DFT results

NiSiO3 (R-3) by r2SCAN => conventional cell volume (hexagonal axes) 261.0 Å³, number of atoms in the cell 30
Pb3Ge4S3Se4 (R3m) by SevenNet-l3i5 (machine-learned potential) => cell volume V (hexagonal axes) 1045 Å³, number of formula units Z 3
Y5Ge2O12 (C2/m) by r2SCAN => volume of the unit cell (38 atoms) 483.0 Å³
ReWMo2O12 (Imm2) by PBEsol => unit cell volume (Z = 2) 437.5 Å³
TiO2 (titanium oxide) (Pnma) by r2SCAN => unit-cell volume (Z = 4) 197.0 Å³
zinc-blende AlSb by r²SCAN+D3(BJ) => cell volume V 232.0 Å³, number of formula units Z 4
Ta7Co6 (R-3m) by RPBE => unit cell volume (hexagonal axes, 39 atoms) 573.0 Å³
TlAgF6 (thallium silver fluoride) (P42_12) by r2SCAN => unit cell volume 215.5 Å³, number of atoms in the cell 16
CsKH2I4 (I422) by PBEsol => cell volume V 602.7 Å³, number of atoms in the cell 16
Ca3SiN (Pm-3m) by LDA => unit cell volume 102.8 Å³, number of formula units Z 1
ZrS (zirconium sulfide) (P4/nmm) by PBE => cell volume V 71.96 Å³, number of atoms in the cell 4
ZrSnS2Te2 (Pm) by rVV10 => cell volume V (6 atoms) 174.5 Å³
CaAl2TaS6 (calcium aluminum tantalum sulfide) (P6_3/mcm) by r2SCAN => cell volume V (20 atoms) 432.6 Å³
Mg2RhPt9 (P4/mmm) by r2SCAN => unit cell volume 181.2 Å³, number of atoms in the cell 12
In4GaAs5 (indium gallium arsenide) (R3m) by PET-MAD-S 1.6 (machine-learned potential) => unit-cell volume (hexagonal axes) 819.6 Å³, number of formula units Z 3
CsYIn2Br6 (cesium yttrium indium bromide) (R3) by HISS => volume of the unit cell (hexagonal axes, 30 atoms) 1259 Å³